Simulation summary

We ran r2SCAN+U on tetragonal BiIrNiO₆ [P4₂nm] (at 300 K) and found that its lattice contribution to the thermal conductivity parallel to a is 11 W/m·K, its lattice thermal conductivity along [010] is 11 W/m·K and its κ_L,c is 12 W/m·K. When Sr2BiMnS5 [Cmc21] (at 300 K) is calculated with r2SCAN, the lattice thermal conductivity κ_L is 0.87 W/m·K, the lattice thermal conductivity κ_pure of isotopically pure material is 0.87 W/m·K, the κ_L at 100 nm grain size is 0.77 W/m·K, the lattice thermal diffusivity is 0.55 mm²/s, the C_V/V is 1.59 MJ/(m³ K) and the heat-capacity-weighted relative anharmonic linewidth (% of phonon frequency) is 5.7. When Rb2AgPS4 [P-1] (at 300 K) is calculated with r2SCAN+rVV10, the lattice contribution to the thermal conductivity parallel to a is 0.56 W/m·K, the lattice thermal conductivity along [010] is 0.51 W/m·K and the κ_L,c is 0.46 W/m·K. We ran r2SCAN+rVV10 on orthorhombic Au₃O₂Rb₅ [Pbam] (at 300 K) and found that its lattice contribution to the thermal conductivity parallel to a is 0.43 W/m·K, its lattice thermal conductivity along [010] is 0.46 W/m·K and its κ_L,c is 0.52 W/m·K. When Ba3Zr2TiO9 [P-3m1] (at 300 K) is calculated with r2SCAN, the lattice thermal conductivity κ_L is 5.4 W/m·K, the lattice thermal conductivity κ_pure of isotopically pure material is 5.4 W/m·K, the κ_L at 100 nm grain size is 4.4 W/m·K, the lattice thermal diffusivity is 2.2 mm²/s, the C_V/V is 2.44 MJ/(m³ K) and the heat-capacity-weighted relative anharmonic linewidth (% of phonon frequency) is 3.0. We ran r2SCAN+U on ZnMn2O6 [P-31m] (at 300 K) (remark: metallic, and in good metals electrons carry most of the heat; the lattice part leaves out scattering by electrons, so may be too high) and found that its lattice thermal conductivity κ_L is 6.9 W/m·K, its lattice thermal conductivity κ_pure of isotopically pure material is 6.9 W/m·K, its κ_L at 100 nm grain size is 4.9 W/m·K, its lattice thermal diffusivity is 2.1 mm²/s, its C_V/V is 3.23 MJ/(m³ K) and its heat-capacity-weighted relative anharmonic linewidth (% of phonon frequency) is 2.3. When double perovskite bismuth iron chromium oxide (at 300 K) is calculated with r2SCAN+U, the lattice contribution to the thermal conductivity parallel to a is 3.6 W/m·K, the lattice thermal conductivity along [010] is 3.6 W/m·K and the κ_L,c is 3.5 W/m·K. When Sr2Cu(BO3)2 [C2/m] (at 300 K) is calculated with r2SCAN, the lattice thermal conductivity κ_L is 3.4 W/m·K, the lattice thermal conductivity κ_pure of isotopically pure material is 3.5 W/m·K, the κ_L at 100 nm grain size is 2.8 W/m·K, the lattice thermal diffusivity is 1.4 mm²/s, the C_V/V is 2.39 MJ/(m³ K) and the heat-capacity-weighted relative anharmonic linewidth (% of phonon frequency) is 3.0. We ran r2SCAN+rVV10 on rhombohedral tellurium (Te) [R-3] (at 300 K) and found that its lattice thermal conductivity κ_L is 1.2 W/m·K, its lattice thermal conductivity κ_pure of isotopically pure material is 1.2 W/m·K, its κ_L at 100 nm grain size is 1.0 W/m·K, its lattice thermal diffusivity is 1.0 mm²/s, its C_V/V is 1.18 MJ/(m³ K) and its heat-capacity-weighted relative anharmonic linewidth (% of phonon frequency) is 2.4. Measurements on Te (P3121) find a thermal conductivity of 2 W/(m K) (298 K, approximate value). We ran r2SCAN on ZnIr2S4 [Fd-3m] (at 300 K) and found that its lattice thermal conductivity κ_L is 30 W/m·K, its lattice thermal conductivity κ_pure of isotopically pure material is 31 W/m·K, its κ_L at 100 nm grain size is 9.8 W/m·K, its lattice thermal diffusivity is 15 mm²/s, its C_V/V is 2.03 MJ/(m³ K) and its heat-capacity-weighted relative anharmonic linewidth (% of phonon frequency) is 0.38. We ran r2SCAN on monoclinic Hf₃O₈Sr₂ [C2/m] (at 600 K) and found that its lattice thermal conductivity κ_L is 3.5 W/m·K, its lattice thermal conductivity κ_pure of isotopically pure material is 3.5 W/m·K, its κ_L at 100 nm grain size is 2.5 W/m·K, its lattice thermal diffusivity is 1.4 mm²/s, its C_V/V is 2.56 MJ/(m³ K) and its heat-capacity-weighted relative anharmonic linewidth (% of phonon frequency) is 4.3. When triclinic O₁₃P₄Pb₃ [P-1] (at 300 K) is calculated with r2SCAN, the lattice contribution to the thermal conductivity parallel to a is 0.74 W/m·K, the lattice thermal conductivity along [010] is 0.83 W/m·K and the κ_L,c is 0.87 W/m·K.